Calculated properties

Ag$_{2}$HgGeTe$_{2}$S$_{2}$ (Fmm2), electrons | r2SCAN + spin-orbit coupling (remark: The undoped crystal's own electrons and holes change the coefficient by 10 μV/K or more up to 10¹⁸ per cm³ at 300 K, up to 10¹⁹ at 600 K and up to 10²⁰ at 900 K, and the second set's often at heavier doping and lower temperature too. Those values hang on the overlap, and on giving electrons and holes the same relaxation time. r2SCAN can close a real gap. HSE06 gives these bands a gap of 0.43 eV) | S (900 K, doping 1e+18 cm⁻³): -50 μV/K | S (900 K, doping 1e+19 cm⁻³): -69 μV/K | S (900 K, doping 1e+20 cm⁻³): -126 μV/K